Within r2SCAN, amorphous Co73Ge13Zr9B5 (remark: a learned potential made the glass) is found to have a density of 8.388 g/cm³ and a formation energy of -0.013 eV/atom. Within r2SCAN, tetragonal HfZn2In (space group No. 123) is found to have a density of 9.93 g/cm³, an energy above competing phases of -12 meV/atom, a cohesive energy of 3.18 eV/atom and a states at Fermi level of 0.30 per eV per atom. Y2CH (space group R-3m) was studied in PBEsol, where its density equals 5.06 g/cm³, its energy above competing phases equals 0 meV/atom and its states at Fermi level equals 0.65 per eV per atom. amorphous Si84Zr16 oxynitride with 29% N was studied in r2SCAN+rVV10 (remark: a learned potential made the glass), where its density equals 3.004 g/cm³, its Young's modulus equals 107.691 GPa, its mean coordination of the cations equals 4.196, its mean bond length equals 1.748 Å and its formation energy equals -2.417 eV/atom. Within r2SCAN+rVV10, tetragonal Pb2ZrTiO6 (PZT 50/50) (space group No. 99) is found to have a density of 7.94 g/cm³ and a cohesive energy of 6.10 eV/atom. Within r2SCAN+rVV10, trigonal ZnP2 (zinc diphosphide) (space group No. 164) is found to have a density of 4.512 g/cm³, a mean distance to the nearest neighbour of 2.434 Å, a lattice constant a of 3.382 Å, a lattice constant c of 4.731 Å and a mean distance from the Zn site to its 12 nearest neighbours of 2.988 Å. When ZnP2 (phase not stated) is measured, the density is 3.51 g/cm³. trigonal W5VN6 (space group No. 156) was studied in r2SCAN, where its density equals 12.68 g/cm³, its mean distance to the nearest neighbour equals 1.955 Å, its lattice constant a equals 2.921 Å, its lattice constant c equals 18.68 Å and its mean distance from the V site to its 4 nearest neighbours equals 1.867 Å. CuPt-ordered Ga2SbAs was studied in r2SCAN+rVV10, where its density equals 5.48 g/cm³, its energy above competing phases equals 40 meV/atom and its cohesive energy equals 3.26 eV/atom.